First-principles data

ordered Na0.5Li0.5Te (No. 194) by DFT (LDA) => unit-cell volume 209.9 Å³, number of atoms in the cell 8
CuLa5S8 (No. 82) by DFT-r2SCAN => unit-cell volume 657.2 Å³, number of atoms in the cell 28
AlGa2AsSb2 (No. 156) by PET-OMat-S (machine-learned potential) => unit-cell volume (6 atoms) 168.5 Å³
Sc4PdAl3 (P4/mmm) by DFT-r2SCAN => unit-cell volume (Z = 1) 151.0 Å³
BaSrCrO4 (P21/m) by DFT-PBEsol => unit-cell volume 230.6 Å³, number of formula units Z 2, volume per atom 16.47 Å³
LaHfGe (P4/nmm) by PET-OMat-S (machine-learned potential) => unit-cell volume (6 atoms) 152.6 Å³
Mn2AgSe4 (No. 227) by DFT-r2SCAN => unit-cell volume 1244 Å³, number of formula units Z 8, volume per atom 22.21 Å³
GeBiSbSe4 (No. 8) by rev-vdW-DF2 => unit-cell volume (14 atoms) 373.5 Å³, volume per atom 26.68 Å³
NpSrNa2F8 (No. 119) by r²SCAN+U => unit-cell volume (Z = 2) 344.2 Å³, volume per atom 14.34 Å³
Ti3V2C3N2 (I4/mmm) by DFT-r2SCAN => unit-cell volume 187.9 Å³, number of atoms in the cell 20
WGe5C6 (No. 21) by r²SCAN+SOC => unit-cell volume (Z = 2) 296.9 Å³
rock-salt ZrN by DFT-PBEsol => unit-cell volume 94.96 Å³, number of atoms in the cell 8
In2GaAlP4 (P3m1) by DFT-r2SCAN => unit-cell volume 184.2 Å³, number of formula units Z 1, volume per atom 23.02 Å³
GaInTe2 (No. 140) by DFT-PBEsol => unit-cell volume 456.0 Å³, number of formula units Z 4
WC-type ZrS by DFT-r2SCAN => unit-cell volume 35.81 Å³, number of atoms in the cell 2
Al2ScLaO6 (No. 123) by DFT-r2SCAN => unit-cell volume (10 atoms) 101.3 Å³, volume per atom 10.13 Å³
In2Ni3Ca (No. 191) by DFT-r2SCAN => unit-cell volume (Z = 3) 312.8 Å³
Nb5C2N3 (No. 166) by DFT-r2SCAN => unit-cell volume (hexagonal axes) 329.5 Å³, number of formula units Z 3
Be4Si2O9H2 (No. 36) by PBE0 => unit-cell volume 610.0 Å³, number of formula units Z 4
La4Ag2InGa (R-3m) by DFT-r2SCAN => unit-cell volume (hexagonal axes, 24 atoms) 685.7 Å³
SnZrSr2O6 (No. 123) by optB88-vdW+U => unit-cell volume 140.8 Å³, number of formula units Z 1
InNiRhMn (No. 47) by SevenNet-0 (machine-learned potential) => unit-cell volume 59.88 Å³, number of atoms in the cell 4, volume per atom 14.97 Å³
Pt2LaMgCa (No. 22) by SevenNet-l3i5 (machine-learned potential) => unit-cell volume 469.2 Å³, number of atoms in the cell 20
Hg8Te7Se (No. 216) by r²SCAN+rVV10 => unit-cell volume 2177 Å³, number of formula units Z 4
Ca3GeO (No. 74) by vdW-DF-cx => unit-cell volume (20 atoms) 414.6 Å³
AuMg2Ba (No. 160) by DFT-r2SCAN => unit-cell volume (hexagonal axes, Z = 3) 363.6 Å³
GeSi2N4 (No. 11) by DFT-r2SCAN => unit-cell volume (14 atoms) 154.1 Å³, volume per atom 11.01 Å³
Fe8PrNd3P8 (No. 123) by DFT-PBE => unit-cell volume 304.6 Å³, number of atoms in the cell 20
Co2ZrAs2 (No. 129) by DFT-PBEsol => unit-cell volume 142.5 Å³, number of formula units Z 2
VNbF6 (No. 225) by DFT-PBE => unit-cell volume 526.4 Å³, number of formula units Z 4, volume per atom 16.45 Å³
InKO (No. 160) by r²SCAN+rVV10 => unit-cell volume (hexagonal axes) 182.6 Å³, number of formula units Z 3, volume per atom 20.29 Å³
OsIn36Te18Se17 (No. 156) by r²SCAN+rVV10 => unit-cell volume (72 atoms) 2265 Å³